{"formula": "CdZn3S4", "sg": "P-43m, No. 215", "case": "Cr atom occupying a Zn lattice site (Cr_{Zn})", "xc": "r2SCAN with HSE06 band edges", "remark": "further charges may be stable", "no-phonon line energy for electron trapping by the defect in charge state +1 [eV]": 1.79, "E_rel (e⁻ capture at q = +1) [eV]": 0.41, "avg. phonon energy (e⁻ capture at q = +1) [meV]": 34, "HR factor S, lower limit (e⁻ capture, charge state +1)": 12.0, "classical activation energy for non-radiative electron capture by a centre of charge +1 [eV]": 1.18, "Eem (radiative e⁻ capture, initial charge +1) [eV]": 1.38}
{"formula": "IrGa4Al", "sg": "I4/mcm", "case": "-2.4% biaxial strain in the (001) plane", "xc": "PET-MAD-S 1.6 (machine-learned potential)", "E_strained − E_unstrained [meV per atom]": 12.39, "average in-plane stress (tensile positive) [GPa]": -5.156}
{"formula": "C11H14N2O4", "sg": "P21, No. 4", "xc": "r2SCAN+rVV10", "N 2p electron count per atom (filled states)": 2.8, "occupied N 2p band centre relative to the VBM [eV]": -6.57}
{"formula": "Fe3B2", "sg": "P4/mbm, No. 127", "xc": "r2SCAN", "mass density [g/cm3]": 7.11, "formation energy with respect to competing phases [meV per atom]": -2, "E_coh per atom [eV/atom]": 5.53, "Fermi-level density of states [per eV per atom]": 0.43}
{"formula": "columbite-type nickel metavanadate", "sg": "Pbcn, No. 60", "xc": "r2SCAN+U shifted to the HSE06 gap", "index of refraction along a at a wavelength of 589 nm": 2.95, "nb(589 nm)": 2.68, "refractive index for 589 nm light polarised parallel to the c-axis": 2.87}
{"formula": "Lu3Sc", "sg": "P63/mmc", "xc": "r2SCAN", "heat of formation [eV/atom]": 0.01}
{"formula": "LaFeSi", "sg": "P4/nmm, No. 129", "case": "-1.5% biaxial strain in the (100) plane", "xc": "MN15-L", "electronic DOS in a window of about ±0.2 eV centered on the Fermi energy [states/eV per atom]": 0.889}
{"formula": "Ba2Sn3Sb", "sg": "Fmmm, No. 69", "xc": "r2SCAN", "density of states at the Fermi level with spin-orbit coupling [per eV per atom]": 0.42}
{"formula": "Sr2Cu4AsP3", "sg": "P-4m2", "xc": "r2SCAN", "dip position in the reflection spectrum [nm]": 540, "reflectivity at the bottom of the spectral dip [%]": 25}
{"formula": "AgRh2Se4", "sg": "Fd-3m", "xc": "r2SCAN", "heat of formation [eV/atom]": -0.44}
{"formula": "GdIrO3", "sg": "Pnma, No. 62", "xc": "r2SCAN", "maximum magnetic moment on an individual atom [μ_B]": 6.88, "magnetisation μ0M [T]": 0.00, "energy gain of the FM state over the most stable alternative spin configuration [meV per magnetic atom]": -1}
{"formula": "Pt3Sn4", "sg": "R-3m", "xc": "PBEsol with spin–orbit coupling", "intraband plasma frequency Ωp [eV]": 5.7, "vF,rms [×10⁶ m/s]": 0.86, "spin-summed density of states at the Fermi energy [per eV per atom]": 0.35, "Eliashberg coupling constant λ": 0.47, "transport EPC parameter": 0.44, "energy below which phonons contribute 50% of the transport coupling constant λtr [meV]": 7.8}
{"formula": "HfNb3Co8", "sg": "P3m1, No. 156", "xc": "r2SCAN with spin–orbit coupling", "spin magnetization [T]": 0.89}
{"formula": "Sc3MgC", "sg": "Pm-3m, No. 221", "xc": "r2SCAN", "bulk modulus B0 [GPa]": 88}
{"formula": "LaWBO6", "sg": "P21", "xc": "r2SCAN", "highest electromechanical coupling k² in the thickness-shear mode [%]": 8.6, "largest effective e31 of a substrate-clamped film [C m⁻²]": 0.97, "(e31,f²/ε)_max [GPa]": 7.1}
{"formula": "LaNi", "sg": "Cmcm", "xc": "r2SCAN", "CIELAB lightness L*": 81, "a*": -1, "CIELAB yellow-blue coordinate b*": 4, "C*ab": 4}
{"formula": "TaRh6Sn", "sg": "P4/mmm, No. 123", "xc": "r2SCAN", "density of states at the Fermi level with spin-orbit coupling [per eV per atom]": 0.54}
{"formula": "V3Ni4Pt", "sg": "I4/mmm, No. 139", "xc": "r2SCAN", "intraband plasma frequency [eV]": 2.83, "root-mean-square Fermi velocity [×10⁵ m/s]": 2.00, "bulk resistivity × electron mean free path [×10⁻¹⁶ Ω m²]": 14.2, "smallest principal plasma frequency [eV]": 2.76, "ħω_p (max) [eV]": 2.86, "ρλ product along the best axis [×10⁻¹⁶ Ω m²]": 13.6}
{"formula": "MoSi2 (001)/BaMg2As2 (0001) junction, lattice match 2", "xc": "r2SCAN+rVV10", "smallest cross-interface atomic separation [Å]": 2.50, "interface dipole (ID) [eV]": 1.32}
{"formula": "Rb2KVF6", "sg": "C2/m, No. 12", "xc": "r2SCAN+U", "magnetic moment [μ_B/atom]": 0.20}
{"formula": "amorphous germanium-antimony-tellurium-selenium (50 at.% Ge, 5 at.% Sb, 18 at.% Te and 27 at.% Se)", "xc": "r2SCAN+rVV10", "remark": "a learned potential made the glass", "ρ [g/cm3]": 5.144, "Young's modulus [GPa]": 30.899, "mean coordination number (MCN)": 3.060, "average bond length d_avg [Å]": 2.574, "ΔEf [eV/atom]": -0.021}
{"formula": "La2WO6", "sg": "P212121", "xc": "r2SCAN with spin–orbit coupling", "r2SCAN-calculated gap including spin-orbit effects [eV]": 3.60}
{"formula": "Ga2Se5", "sg": "C2/m, No. 12", "xc": "HSE06", "calculated direct gap Eg^dir [eV]": 2.24, "calculated band gap with SOC [eV]": 1.84}
{"formula": "Mo2Zn", "sg": "P-3m1, No. 164", "xc": "vdW-DF2", "heat of formation [eV/atom]": 0.10}
{"formula": "BaSrNiRh", "sg": "R3m", "xc": "r2SCAN+rVV10", "fractional change in magnetic moment per fractional change in volume": -2.89, "inverse volume compressibility [GPa]": 20.1}
{"formula": "Sn0.5Y0.5Te", "sg": "Fm-3m, No. 225", "case": "configurationally random alloy", "xc": "r2SCAN+rVV10", "remark": "The cell didn't keep the structure that is given, since its atoms moved up to 3.8 Å from their sites and it was strained by 8%, so its values are those of a distorted form", "energy of mixing [meV per atom]": -42.3, "regular solution parameter Ω [eV per shared site]": -0.338, "mass density [g/cm3]": 5.84, "departure of the cell volume from Vegard's law (positive if larger) [%]": 9.8}
{"formula": "scheelite-type yttrium orthovanadate", "case": "N atom occupying an O lattice site (N_{O})", "xc": "HSE06", "remark": "further charges may be stable", "(0/−1) acceptor level above the valence band [eV]": 2.06, "(0/−1) acceptor level below the conduction band [eV]": 2.34}
{"formula": "CaCoRuO6", "sg": "P312", "xc": "r2SCAN+U", "⟨μ_spin(Ru)⟩ including induced moments [μ_B]": 1}
{"formula": "CaMgTe2", "sg": "R-3m, No. 166", "xc": "r2SCAN+rVV10", "Te 5s electron count per atom (filled states)": 1.9, "occupied Te 5s band centre relative to the VBM [eV]": -10.37, "Te 5p electron count per atom (filled states)": 5.4, "occupied Te 5p band centre relative to the VBM [eV]": -1.92}
{"formula": "Sc2SiO5", "sg": "I41/amd", "case": "at 600 K", "xc": "r2SCAN", "κ-weighted median phonon group velocity for transport along the least conductive direction [km s⁻¹]": 3.1, "median lifetime of the phonons responsible for heat conduction along the hardest heat-flow direction [ps]": 3.5}
{"formula": "Rb2Co3AcF12", "sg": "R-3, No. 148", "xc": "r2SCAN+U", "magnetisation μ0M [T]": 0.42, "P(EF) [%]": -100}
{"formula": "LaGaO2S", "sg": "P4mm", "xc": "r2SCAN shifted to the HSE06 gap", "static refractive index n(0)": 2.16, "high-frequency dielectric constant": 4.66, "index of refraction n for 589 nm light": 2.23, "optical anisotropy Δn in the long-wavelength limit": 0.051, "birefringence at 589 nm": 0.069, "direct absorption onset at α = 1 μm⁻¹ [eV]": 3.07}